Simulation summary

Bi3AsTe6 (space group R3m) / r2SCAN / density ρ: 7.03 g/cm3 / energy above the lowest-energy combination of other phases: 25 meV atom⁻¹ / atomization energy per atom: 2.51 eV/atom
hexagonal Hf₆AlP₂ (space group No. 189) / r2SCAN+rVV10 / density ρ: 11.61 g/cm3 / energy above the lowest-energy combination of other phases: 43 meV atom⁻¹ / atomization energy per atom: 6.49 eV/atom / DOS at the Fermi level: 0.24 per eV per atom
orthorhombic CH₂B₃N₃ (space group No. 25) / r2SCAN+rVV10 / density ρ: 2.01 g/cm3 / energy above the lowest-energy combination of other phases: 12 meV atom⁻¹ / atomization energy per atom: 6.07 eV/atom
Ag2Cu3F10 (space group C2/m) / r2SCAN / density ρ: 5.55 g/cm3
melt-quenched amorphous germanium-arsenic-sulfur (10 at.% Ge, 32 at.% As and 58 at.% S) / r2SCAN+rVV10 (remark: a learned potential made the glass) / density ρ: 3.05 g/cm3
Cd2TiTe4 (space group I-4) / r2SCAN+rVV10 / density ρ: 5.50 g/cm3 / energy above the lowest-energy combination of other phases: 154 meV atom⁻¹ / atomization energy per atom: 3.01 eV/atom
melt-quenched amorphous Hf₁₅.₇Ta₁₅.₁O₆₉.₂ / r2SCAN+rVV10 (remark: a learned potential made the glass) / density ρ: 8.66 g/cm3
Mn2O3 (space group R-3) / r2SCAN+U / density ρ: 5.23 g/cm3 / energy above the lowest-energy combination of other phases: 64 meV atom⁻¹; vs expt.: Mn2O3 (bixbyite, Tl2O3 type, Ia-3): density 5.032 g/cm³ (298 K, X-ray density)